Computed values

Compound	Space group	Functional	Remark	Result
beta-lithium phosphate	-	DFT (r2SCAN)	-	conventional cell volume (16 atoms) 153.3 Å³; volume per atom 9.580 Å³
InGa3As4	P-43m	GFN1-xTB (tight binding)	-	cell volume (8 atoms) 194.4 Å³
cubic Cu13CrSi3S16	P-43n, cubic	DFT (r2SCAN)	-	unit cell volume 1130 Å³; number of atoms in the cell 66
rhombohedral ZnAl4As4Se	R3m, rhombohedral	DFT (PBEsol)	-	conventional cell volume (hexagonal axes) 682.8 Å³; number of atoms in the cell 30
orthorhombic ScMoO4	Pbcn, orthorhombic	DFT (r2SCAN)	-	volume of the conventional unit cell (Z = 4) 275.5 Å³
trigonal SrCr2Sb2	P-3m1, trigonal	DFT (PBEsol)	-	unit cell volume (Z = 1) 133.7 Å³
fcc aluminum	-	DFT (LDA)	-	unit-cell volume (4 atoms) 62.53 Å³
barite (barium sulfate)	-	r²SCAN+D3(BJ)	-	unit cell volume (Z = 4) 343.3 Å³; volume per atom 14.31 Å³
rhombohedral NaZr2AsTe2	R-3m, rhombohedral	HISS	-	conventional cell volume (hexagonal axes) 448.8 Å³; number of atoms in the cell 18
trigonal NbVW	P-3m1, trigonal	DFT (LDA)	-	volume of the unit cell 90.48 Å³; number of formula units Z 2; volume per atom 15.08 Å³
tetragonal LaSbTe	P4/nmm, tetragonal	r²SCAN+rVV10	-	unit-cell volume (Z = 2) 186.3 Å³; volume per atom 31.05 Å³
rhombohedral MgHf2Rh4Zn	R-3m, rhombohedral	DFT (r2SCAN)	-	volume of the conventional unit cell (hexagonal axes) 371.0 Å³; number of formula units Z 3
monoclinic Sr2CaI6	C2/m, monoclinic	HSE06+D3	-	conventional cell volume 826.9 Å³; number of atoms in the cell 18
orthorhombic MnCo	Pmma, orthorhombic	optB86b-vdW	-	volume of the unit cell 40.55 Å³; number of formula units Z 2
hexagonal CePt2Zn	P63/mmc, hexagonal	DFT (r2SCAN)	-	conventional cell volume (Z = 2) 156.2 Å³; volume per atom 19.53 Å³
Si5C3SnGe	Cm	DFT (PBEsol)	-	unit cell volume (Z = 2) 280.1 Å³
orthorhombic MnRhPtAu	Pmmm, orthorhombic	DFT (PBEsol)	-	cell volume V (Z = 1) 58.44 Å³; volume per atom 14.61 Å³
zinc aluminate spinel	-	WC	-	cell volume 532.8 Å³; number of atoms in the cell 56; volume per atom 9.515 Å³
tetragonal Co2AgAl2	I4/mmm, tetragonal	SevenNet-l3i5 (machine-learned potential)	doubtful: it relaxed to a cell whose proportions differ from the given one's by over 8%	unit cell volume 135.1 Å³; number of formula units Z 2
tetragonal Cu2GaScTe4	I-4, tetragonal	MACE-MPA-0 (machine-learned potential)	-	conventional cell volume 476.2 Å³; number of atoms in the cell 16
trigonal InGaAl2P4	P3m1, trigonal	r²SCAN+D3(BJ)	-	unit-cell volume 171.1 Å³; number of atoms in the cell 8
hexagonal indium nitride (InN)	P63/mmc, hexagonal	DFT (PBEsol)	-	unit cell volume 51.73 Å³; number of formula units Z 2; volume per atom 12.93 Å³
tetragonal Ga2AlSbAs2	I-4m2, tetragonal	rSCAN	-	cell volume V (Z = 2) 297.1 Å³; volume per atom 24.76 Å³
trigonal BaSr2O3	P-3m1, trigonal	PET-OMat-S (machine-learned potential)	-	unit cell volume 114.3 Å³; number of formula units Z 1
V7Mo	P4/mmm	hybrid DFT (HSE06)	-	volume of the conventional unit cell (8 atoms) 106.4 Å³; volume per atom 13.29 Å³
orthorhombic Ru2Rh2Co	Immm, orthorhombic	PET-OMat-S (machine-learned potential)	-	volume of the conventional unit cell 132.9 Å³; number of atoms in the cell 10
Ba4SbO6	R-3c	hybrid DFT (HSE06)	-	volume of the unit cell (hexagonal axes) 1228 Å³; number of formula units Z 6
tetragonal ZrRuZn5	P4/mmm, tetragonal	DFT (PBEsol)	-	unit cell volume 114.5 Å³; number of formula units Z 1
orthorhombic yttrium fluoride	Pnma, orthorhombic	LAK	-	cell volume V 195.0 Å³; number of atoms in the cell 16
WV2S2Se4	Cm	rVV10	-	conventional cell volume 359.4 Å³; number of atoms in the cell 18
PbSn3(SO4)4F8	P1	r²SCAN+rVV10	-	volume of the unit cell 385.9 Å³; number of atoms in the cell 32; volume per atom 12.06 Å³
NaFeO2	Pna21	MS2	-	unit cell volume 214.7 Å³; number of formula units Z 4